Calculated properties

| compound | symmetry | case | method | remark | result |
|---|---|---|---|---|---|
| 3R-CuScO₂ | - | O self-interstitial (Oᵢ) | r²SCAN with HSE06 band edges | - | number of unpaired electrons in the +1 charge state 1; number of unpaired electrons in the 0 charge state 2; number of unpaired electrons in the -1 charge state 1; number of unpaired electrons in the -2 charge state 0.00 |
| Ba₃Lu₄O₉ | R3, rhombohedral | O vacancy defect (v_O), site 9b at 0.0 0.54 0.58 | r²SCAN with HSE06 band edges | further charges may be stable | number of unpaired electrons in the +2 charge state 0.00; number of unpaired electrons in the +1 charge state 1; number of unpaired electrons in the 0 charge state 0.00 |
| ZrMo₂O₈ | C2/m, monoclinic | Nb substitutional on Zr (Nb_Zr) | r²SCAN+rVV10 with HSE06 band edges | - | number of unpaired electrons in the +1 charge state 0.00; number of unpaired electrons in the 0 charge state 1; number of unpaired electrons in the -1 charge state 2 |
| Cd₃BeSe₄ | P4̄3m, cubic | Cd vacancy defect (v_Cd) | r²SCAN+rVV10 with HSE06 band edges | further charges may be stable | number of unpaired electrons in the +2 charge state 0.00; number of unpaired electrons in the 0 charge state 0.00; number of unpaired electrons in the -1 charge state 1; number of unpaired electrons in the -2 charge state 0.00 |
| Mg₆ZrO₈ | Fm3̄m, cubic | Al substitutional on Zr (Al_Zr) | r²SCAN with HSE06 band edges | further charges may be stable; The perfect crystal gains by a distortion that a defect or a carrier set off in another calculation, so it is probably unstable at 0 K, and these numbers are for the undistorted form; Its formation energy is below zero at every Fermi level, so either the crystal takes up this defect in bulk, or a competing phase that would limit it isn't listed | number of unpaired electrons in the 0 charge state 1; number of unpaired electrons in the -1 charge state 0.00 |
| Y₃ScO₆ | Cmc2₁, orthorhombic | Zr substitutional on Sc (Zr_Sc) | r²SCAN with HSE06 band edges | - | number of unpaired electrons in the +1 charge state 0.00; number of unpaired electrons in the 0 charge state 1; number of unpaired electrons in the -1 charge state 2 |
| BiInTe₂ | R3m, rhombohedral | Mn substitutional on Bi (Mn_Bi) | r²SCAN+rVV10 with HSE06 band edges | further charges may be stable; The perfect crystal gains by a distortion that a defect or a carrier set off in another calculation, so it is probably unstable at 0 K, and these numbers are for the undistorted form | number of unpaired electrons in the -1 charge state 5 |
| Mg₃CdTe₄ | P4̄3m, cubic | N substitutional on Te (N_Te) | r²SCAN+rVV10 with HSE06 band edges | further charges may be stable | number of unpaired electrons in the 0 charge state 1; number of unpaired electrons in the -1 charge state 0.00 |